Calculated properties

PET-OMAD-S (machine-learned potential) gives Pt4Cu3 (R3) a cell volume (hexagonal axes, Z = 3) of 285.3 Å³. r²SCAN predicts that Nb3Pd (Pm-3n) has a unit cell volume (8 atoms) of 138.6 Å³.